First-principles data

crystal & symmetry & system & method & median free path (heat carriers) [nm] & median speed (heat carriers) [km/s] & median lifetime (heat carriers) [ps] \\
\hline
MgZnS$_2$ & I-42d & temperature: 600 K & r2SCAN & 92 & 3.0 & 24 \\
CoMn3O8 & P63mc & at 300 K & r2SCAN+U & 110 & 4.1 & 27 \\
Bi2NiO6 & P42/mnm & at 300 K & r2SCAN+U & 53 & 2.7 & 17 \\
NdSe$_2$ & P2$_1$/c & temperature: 600 K & r2SCAN+rVV10 & 8.9 & 2.1 & 3.9 \\
Ni2NbBO6 & Pnma & at 300 K & r2SCAN+U & 76 & 3.7 & 17 \\
Ca$_3$NiMnO$_6$ & R-3c & temperature: 600 K & r2SCAN+U & 8.4 & 3.9 & 2.0 \\
beta-Zr$_2$O(PO$_4$)$_2$ & - & temperature: 300 K & r2SCAN & 30 & 3.4 & 5.9 \\
BaPtTeO6 & P312 & at 600 K & r2SCAN & 12 & 2.4 & 6.0 \\
MgBe$_2$S$_3$ & Cc & temperature: 600 K & r2SCAN & 46 & 4.0 & 9.4 \\
Er$_2$O$_2$Se & P-3m1 & temperature: 300 K & r2SCAN & 43 & 2.3 & 20 \\
CaGa$_2$As$_2$ & P6$_3$/mmc & temperature: 300 K & r2SCAN & 35 & 2.3 & 14 \\
8H hexagonal BaMnO$_3$ & - & temperature: 600 K & r2SCAN+U & 8.0 & 2.6 & 3.4 \\
ZnIn$_2$GeN$_4$ & I-42m & temperature: 600 K & r2SCAN & 87 & 3.2 & 23 \\
Na$_2$CaVO(PO$_4$)$_2$ & Pnma & temperature: 300 K & r2SCAN+U & 14 & 3.6 & 3.7 \\
GaZrSbO6 & P42nm & at 600 K & r2SCAN & 14 & 3.7 & 3.5 \\
BaAuF6 & P-1 & at 300 K & r2SCAN & 8.7 & 1.9 & 4.4 \\